According to HSE06 hybrid DFT, NaBaGaS3 in Pnma, no. 62 has a unit cell volume (48 atoms) of 1219 Å³.
At the r2SCAN meta-GGA level, HfMnAl in Amm2, no. 38 shows a unit cell volume (24 atoms) of 397.9 Å³.